compound & symmetry & functional & result \\
\hline
AlSiP & R3m & GGA-PBEsol & unit cell volume (hexagonal axes) 366.8 Å³; number of formula units Z 6 \\
TiSi & Cmmm & GGA-PBE & unit cell volume (4 atoms) 58.39 Å³; volume per atom 14.60 Å³ \\